Calculated properties

CdKSbCl₆ (No. 149), biaxial ε∥ = -3%, (0001) plane; HSE; frequency of the lowest Γ-point optical mode (negative values denote imaginary frequencies): 35.84 cm⁻¹
In₂Mg₂Ba (No. 139); r²SCAN; frequency of the lowest Γ-point optical mode (negative values denote imaginary frequencies): 69.49 cm⁻¹
Nb₇Ta (No. 123), same cell size and shape as TaW₇; r²SCAN; frequency of the lowest Γ-point optical mode (negative values denote imaginary frequencies): 107.1 cm⁻¹
WV₂TiN₄ (No. 156); HSE; frequency of the lowest Γ-point optical mode (negative values denote imaginary frequencies): 139.3 cm⁻¹
Pt₂TiSe₆ (No. 164); rVV10; frequency of the lowest Γ-point optical mode (negative values denote imaginary frequencies): 25.70 cm⁻¹
Pb₂Zn₂CaBa (No. 164); PET-OMAD-S (machine-learned potential); frequency of the lowest Γ-point optical mode (negative values denote imaginary frequencies): 49.60 cm⁻¹
Sn3PbSi2 (Imm2); r²SCAN; frequency of the lowest Γ-point optical mode (negative values denote imaginary frequencies): 34.63 cm⁻¹
Sn₂Cu (No. 225); GGA-PBEsol; frequency of the lowest Γ-point optical mode (negative values denote imaginary frequencies): 117.0 cm⁻¹